DFT results

crystal	symmetry	system	functional	remark	result
HfCdO3	Cm	neutral O-site vacancy (site 3 of 6), 30-atom simulation cell, with respect to the elemental phases	PBEsol	doubtful: it includes the strain energy of another functional's geometry	formation enthalpy 4.6 eV
WMoGe2Si2	P4mm	SL with (m, n) = (1, 1)	PBE	-	cell volume per atom 15 Å3/atom
MnFe3SiN5	Cc	-	r2SCAN	-	calculated smallest valence-to-conduction band separation at the same k-point 0.43 eV
InScN2	P-4m2	-	MACE-MPA-0 (machine-learned potential)	-	lowest ω_opt(Γ) (< 0 if imaginary) 148.3 cm^-1